Compound  Symmetry  System  Functional  Remark  Result
MgBe2Se3  Cc  neutral point defect V_Se, 4a site (0.35, 0.4, 0.1), Se-rich conditions  r2SCAN  -  unrelaxed formation energy 5.01 eV; change of net moment 0.0 μB
Y4Ru3Au  P4/mmm  neutral point defect V_Au, gold chemical potential at its upper limit  r2SCAN  -  unrelaxed formation energy 1.85 eV; change of net moment 0.0 μB
tantalum nickel sulfide (Ta2NiS5)  Cmcm  neutral point defect V_Ni, nickel chemical potential at its upper limit  r²SCAN+rVV10  -  unrelaxed formation energy 1.38 eV; change of net moment 0.0 μB
YGe3  Cmcm  neutral point defect V_Y, yttrium chemical potential at its upper limit  r2SCAN  -  unrelaxed formation energy 4.51 eV
Ba2MgSi2O7  P-421m  neutral Ba vacancy, Ba-rich  r2SCAN  -  unrelaxed formation energy 11.53 eV; change of net moment 2 μB
Mg2Pt5Ga  Pbam  neutral point defect V_Pt, 2b site (0, 0, 0.5), under Pt-rich conditions  r2SCAN  -  unrelaxed formation energy 1.59 eV; change of net moment 0.0 μB
Ge8Te7Se  R3m  neutral Ge vacancy, site 9b at 0.16 0.84 0.83, Ge-rich  r²SCAN+rVV10  -  unrelaxed formation energy 0.41 eV; change of net moment 0.0 μB
Ag2CdSnSe2S2  Fmm2  neutral Sn vacancy, Sn-rich  r²SCAN+rVV10  ends as Se on Sn's site beside a vacancy of Se  unrelaxed formation energy 5.49 eV; change of net moment 0.0 μB